Formula, Symmetry, Functional, Heat of formation [eV per atom]
V2Pd9Sn, P4/mmm, r2SCAN meta-GGA, -0.34